Computed values

We ran r²SCAN on TaNbC$_{2}$ in R3m and found that its elastic stiffness C11 is 583 GPa, its elastic stiffness C12 is 157 GPa, its elastic stiffness C13 is 171 GPa, its elastic stiffness C33 is 675 GPa, its elastic stiffness C44 is 206 GPa and its elastic stiffness C14 is -13.4 GPa.

We ran r2SCAN+rVV10 on triclinic RuAu₂F₈ in P1̄ and found that its elastic stiffness C24 is 8.1 GPa, its elastic stiffness C25 is -6.6 GPa, its elastic stiffness C26 is -7.7 GPa, its elastic stiffness C34 is -1.9 GPa, its elastic stiffness C35 is 3.4 GPa and its elastic stiffness C36 is 0.2 GPa.

When Ca$_{2}$Hf$_{3}$S$_{8}$ in C2/m is calculated with r²SCAN, the elastic stiffness C46 is 2.7 GPa.

When NpS$_{2}$Cl$_{2}$ in C2/m is calculated with r2SCAN+rVV10, the elastic stiffness C11 is 33.2 GPa, the elastic stiffness C12 is 23.5 GPa, the elastic stiffness C13 is 6.8 GPa, the elastic stiffness C22 is 54.0 GPa, the elastic stiffness C23 is 11.1 GPa and the elastic stiffness C33 is 24.5 GPa.

We ran r2SCAN+rVV10 on C12H10Na2O6P2 in C2/c and found that its elastic stiffness C11 is 80.5 GPa, its elastic stiffness C12 is 20.3 GPa, its elastic stiffness C13 is 43.2 GPa, its elastic stiffness C22 is 30.1 GPa, its elastic stiffness C23 is 20.7 GPa and its elastic stiffness C33 is 47.8 GPa.

When KNaBe$_{2}$F$_{6}$ in C2/c is calculated with r²SCAN, the elastic stiffness C44 is 24.7 GPa, the elastic stiffness C55 is 23.2 GPa, the elastic stiffness C66 is 28.7 GPa, the elastic stiffness C15 is 0.8 GPa, the elastic stiffness C25 is -5.6 GPa and the elastic stiffness C35 is 13.3 GPa.

When Mg$_{2}$Rh$_{3}$Ga in P4/mmm is calculated with r²SCAN, the elastic stiffness C11 is 252 GPa, the elastic stiffness C12 is 108 GPa, the elastic stiffness C13 is 101 GPa, the elastic stiffness C33 is 226 GPa, the elastic stiffness C44 is 88.8 GPa and the elastic stiffness C66 is 88.6 GPa.

When Ni$_{3}$Fe(PO$_{4}$)$_{4}$ in Pm is calculated with r2SCAN+U, the elastic stiffness C11 is 141 GPa, the elastic stiffness C12 is 13.9 GPa, the elastic stiffness C13 is 34.9 GPa, the elastic stiffness C22 is 171 GPa, the elastic stiffness C23 is 9.4 GPa and the elastic stiffness C33 is 152 GPa.

We ran r2SCAN+U on Al2CrO5 in C2/c and found that its elastic stiffness C11 is 371 GPa, its elastic stiffness C12 is 132 GPa, its elastic stiffness C13 is 155 GPa, its elastic stiffness C22 is 454 GPa, its elastic stiffness C23 is 127 GPa and its elastic stiffness C33 is 441 GPa.

When SrYCuTe2Se in Cmcm is calculated with r2SCAN+rVV10, the elastic stiffness C11 is 97.2 GPa, the elastic stiffness C12 is 33.6 GPa, the elastic stiffness C13 is 22.8 GPa, the elastic stiffness C22 is 78.5 GPa, the elastic stiffness C23 is 31.8 GPa and the elastic stiffness C33 is 101 GPa.

When C3H5ClCu2N4S in C2/c is calculated with r2SCAN+rVV10, the elastic stiffness C44 is 9.3 GPa, the elastic stiffness C55 is 17.5 GPa, the elastic stiffness C66 is 15.6 GPa, the elastic stiffness C15 is -3.3 GPa, the elastic stiffness C25 is -5.5 GPa and the elastic stiffness C35 is 8.2 GPa.

When TiTa$_{2}$Al in P4/mmm is calculated with r²SCAN (remark: elastically unstable), the elastic stiffness C11 is 166 GPa, the elastic stiffness C12 is 221 GPa, the elastic stiffness C13 is 103 GPa, the elastic stiffness C33 is 275 GPa, the elastic stiffness C44 is 84.6 GPa and the elastic stiffness C66 is 133 GPa.

We ran r²SCAN on V$_{2}$Pd$_{9}$Zn in P4/mmm and found that its elastic stiffness C11 is 231 GPa, its elastic stiffness C12 is 159 GPa, its elastic stiffness C13 is 152 GPa, its elastic stiffness C33 is 224 GPa, its elastic stiffness C44 is 97.2 GPa and its elastic stiffness C66 is 104 GPa.

When LaAcO2(O2) in Cm is calculated with r²SCAN, the elastic stiffness C44 is 48.4 GPa, the elastic stiffness C55 is 65.1 GPa, the elastic stiffness C66 is 52.7 GPa, the elastic stiffness C15 is 4.9 GPa, the elastic stiffness C25 is 3.0 GPa and the elastic stiffness C35 is 22.1 GPa.

When Ca$_{2}$SnTe$_{3}$ in P$\bar{3}$m1 is calculated with r2SCAN+rVV10, the elastic stiffness C11 is 74.9 GPa, the elastic stiffness C12 is 20.9 GPa, the elastic stiffness C13 is 31.2 GPa, the elastic stiffness C33 is 69.0 GPa, the elastic stiffness C44 is 37.7 GPa and the elastic stiffness C14 is 13.7 GPa.

We ran r²SCAN on SrMoO3(HAsO4)·H2O in C2/c and found that its elastic stiffness C46 is -8.0 GPa.

When ZrCuInGa in Pmmm is calculated with r²SCAN, the elastic stiffness C11 is 181 GPa, the elastic stiffness C12 is 79.4 GPa, the elastic stiffness C13 is 73.2 GPa, the elastic stiffness C22 is 192 GPa, the elastic stiffness C23 is 72.0 GPa and the elastic stiffness C33 is 176 GPa.

We ran r²SCAN on TaRu$_{3}$ in Imm2 and found that its elastic stiffness C44 is 147 GPa, its elastic stiffness C55 is 134 GPa and its elastic stiffness C66 is 121 GPa.

When Ti$_{5}$CuZn$_{4}$ in Pmma is calculated with r²SCAN, the elastic stiffness C11 is 228 GPa, the elastic stiffness C12 is 69.7 GPa, the elastic stiffness C13 is 60.2 GPa, the elastic stiffness C22 is 161 GPa, the elastic stiffness C23 is 107 GPa and the elastic stiffness C33 is 184 GPa.

We ran r²SCAN on Sc2TiAgN in P4/mmm and found that its elastic stiffness C11 is 230 GPa, its elastic stiffness C12 is 51.7 GPa, its elastic stiffness C13 is 76.8 GPa, its elastic stiffness C33 is 274 GPa, its elastic stiffness C44 is 79.6 GPa and its elastic stiffness C66 is 86.4 GPa.

When Cu$_{2}$Mn$_{3}$O$_{8}$ in C2/m is calculated with r2SCAN+U, the elastic stiffness C11 is 267 GPa, the elastic stiffness C12 is 99.6 GPa, the elastic stiffness C13 is 120 GPa, the elastic stiffness C22 is 370 GPa, the elastic stiffness C23 is 87.6 GPa and the elastic stiffness C33 is 223 GPa.

When tetragonal zinc orthotitanate is calculated with r²SCAN, the elastic stiffness C11 is 282 GPa, the elastic stiffness C12 is 111 GPa, the elastic stiffness C13 is 150 GPa, the elastic stiffness C33 is 230 GPa, the elastic stiffness C44 is 89.2 GPa and the elastic stiffness C66 is 42.8 GPa.

When Ca$_{5}$CrN$_{5}$ in C2/m is calculated with r²SCAN, the elastic stiffness C11 is 114 GPa, the elastic stiffness C12 is 36.5 GPa, the elastic stiffness C13 is 28.5 GPa, the elastic stiffness C22 is 138 GPa, the elastic stiffness C23 is 37.1 GPa and the elastic stiffness C33 is 91.1 GPa.

We ran r²SCAN on IrCu$_{2}$Al$_{4}$ in Cmmm and found that its elastic stiffness C11 is 242 GPa, its elastic stiffness C12 is 105 GPa, its elastic stiffness C13 is 100 GPa, its elastic stiffness C22 is 309 GPa, its elastic stiffness C23 is 75.5 GPa and its elastic stiffness C33 is 242 GPa.

When CaPdIn in P$\bar{6}$2m is calculated with r²SCAN, the elastic stiffness C11 is 95.6 GPa, the elastic stiffness C12 is 55.9 GPa, the elastic stiffness C13 is 60.7 GPa, the elastic stiffness C33 is 76.1 GPa and the elastic stiffness C44 is 36.5 GPa.

When Cu(O$_{2}$)F$_{2}$ in C2/m is calculated with r2SCAN+rVV10, the elastic stiffness C11 is 38.2 GPa, the elastic stiffness C12 is 19.0 GPa, the elastic stiffness C13 is 17.0 GPa, the elastic stiffness C22 is 126 GPa, the elastic stiffness C23 is 8.9 GPa and the elastic stiffness C33 is 17.7 GPa.

We ran r²SCAN on VNi$_{2}$B$_{4}$ in Immm and found that its elastic stiffness C11 is 568 GPa, its elastic stiffness C12 is 162 GPa, its elastic stiffness C13 is 150 GPa, its elastic stiffness C22 is 457 GPa, its elastic stiffness C23 is 153 GPa and its elastic stiffness C33 is 599 GPa.

When Na$_{2}$TlSbCl$_{6}$ in R3 is calculated with r2SCAN+rVV10, the elastic stiffness C11 is 26.8 GPa, the elastic stiffness C12 is 19.7 GPa, the elastic stiffness C13 is 16.5 GPa, the elastic stiffness C33 is 24.9 GPa, the elastic stiffness C44 is 8.3 GPa and the elastic stiffness C14 is -1.1 GPa.

We ran r²SCAN on Zn$_{2}$AlAsO$_{6}$ in C2/c and found that its elastic stiffness C11 is 263 GPa, its elastic stiffness C12 is 121 GPa, its elastic stiffness C13 is 112 GPa, its elastic stiffness C22 is 339 GPa, its elastic stiffness C23 is 131 GPa and its elastic stiffness C33 is 319 GPa.

When C$_{8}$H$_{6}$ClN$_{3}$O$_{2}$S$_{4}$ in P$\bar{1}$ is calculated with r2SCAN+rVV10, the elastic stiffness C44 is 7.6 GPa, the elastic stiffness C55 is 5.8 GPa, the elastic stiffness C66 is 8.1 GPa, the elastic stiffness C14 is -1.6 GPa, the elastic stiffness C15 is 0.2 GPa and the elastic stiffness C16 is -1.3 GPa.

We ran r2SCAN+U+rVV10 on C10H20MnO12 in P-1 and found that its elastic stiffness C24 is -2.2 GPa, its elastic stiffness C25 is 5.1 GPa, its elastic stiffness C26 is -8.5 GPa, its elastic stiffness C34 is -5.9 GPa, its elastic stiffness C35 is 13.5 GPa and its elastic stiffness C36 is -11.5 GPa.

We ran r2SCAN+rVV10 on C$_{7}$H$_{4}$FeN$_{3}$O$_{2}$S$_{2}$ in P$\bar{1}$ and found that its elastic stiffness C24 is -0.3 GPa, its elastic stiffness C25 is -1.5 GPa, its elastic stiffness C26 is 5.1 GPa, its elastic stiffness C34 is 1.3 GPa, its elastic stiffness C35 is -4.4 GPa and its elastic stiffness C36 is -0.7 GPa.